Simulation summary

Task: estimate the r2SCAN+rVV10 result for TaSe in No. 11.
Answer: magnetic moment per formula unit 0.00 μB

Task: estimate the r2SCAN+U result for Y16Ni15ThO56 in No. 166.
Answer: magnetic moment per formula unit 0.00 μB

Task: estimate the DFT (PBEsol) result for MnFe2Ga in P4/mmm (remark: not the ground state).
Answer: magnetic moment per formula unit 4.67 μB

Task: estimate the r2SCAN meta-GGA result for PdAlSi in No. 216.
Answer: magnetic moment per formula unit 0.00 μB

Task: estimate the DFT (PBE) result for Pb2FeO3 in No. 71 (remark: another spin order may be lower).
Answer: magnetic moment per formula unit 3.10 μB

Q: What does r2SCAN+rVV10 give for LaNb7O19 in No. 150?
A: The magnetic moment per formula unit is 0.00 μB.

Q: What does r2SCAN+rVV10 give for MgAs2 in No. 98?
A: The magnetic moment per formula unit is 0.00 μB.

Task: estimate the r2SCAN meta-GGA result for Ca7PdSn16O32 in No. 8 (remark: the magnetic order is undecided).
Answer: magnetic moment per formula unit 2.00 μB